ZnAlAsSe in No. 31 was studied in r2SCAN, where its magnetic moment equals 0.00 μB per formula unit.
Mg6VMn3Fe5H30 in No. 1 was studied in r2SCAN, where its magnetic moment equals 0.00 μB per formula unit.
NaSi2N3 in No. 36 was studied in r2SCAN, where its magnetic moment equals 0.00 μB per formula unit.
FeCoP in No. 189 was studied in r2SCAN (remark: the magnetic order is undecided), where its magnetic moment equals 2.22 μB per formula unit.
Ti3AuB4 in No. 187 was studied in r2SCAN (remark: the magnetic order is undecided), where its magnetic moment equals 0.29 μB per formula unit.
USnTe4 in No. 36 was studied in r2SCAN+rVV10, where its magnetic moment equals 2.00 μB per formula unit.
Ba2MnCdO4 in P4/mmm was studied in PBEsol, where its magnetic moment equals 0.00 μB per formula unit.
RbNbSe2 in R3m was studied in r2SCAN+rVV10, where its magnetic moment equals 0.00 μB per formula unit.
Hf3Ir3Co3Al2In in Imm2 was studied in BLYP (remark: another spin order may be lower), where its magnetic moment equals 2.99 μB per formula unit.
Within r2SCAN, Rb2KMn2F7 in No. 139 is found to have a magnetic moment of 0.00 μB per formula unit.
Ti4Fe2As3 in No. 38 was studied in HSE06 (remark: other calculations of this phase find no net moment), where its magnetic moment equals 5.06 μB per formula unit.
Within r2SCAN, SrMg2Ga2N4 in No. 83 is found to have a magnetic moment of 0.00 μB per formula unit.
Within r2SCAN+rVV10, CsNa2Sb in Pmmn is found to have a magnetic moment of 0.00 μB per formula unit.
Within PBEsol, MgFePdPt in No. 25 (remark: another spin order may be lower) is found to have a magnetic moment of 3.48 μB per formula unit.
Pt6Pb2Si in No. 189 was studied in r2SCAN, where its magnetic moment equals 0.00 μB per formula unit.
Within r2SCAN, NiTi2Te6 in No. 164 is found to have a magnetic moment of 0.00 μB per formula unit.